DFT results

VPd6In (P4/mmm) by DFT-r2SCAN => energy above the ground-state hull 0.0 meV/atom, cohesive energy 4.36 eV atom⁻¹, density of states at the Fermi energy 0.57 per eV per atom, bare Sommerfeld coefficient 10.80 mJ/(mol K²), volumetric mass density 10.95 g cm⁻³